Calculated properties

When rhombohedral La2O [R-3m, #166] is calculated with r2SCAN+rVV10 (remark: the magnetic order is undecided), the total magnetic moment is 0.16 μB per formula unit.
When orthorhombic VCo2Pt6 [Fmmm, #69] is calculated with DFT-r2SCAN, the total magnetic moment is 3.86 μB per formula unit.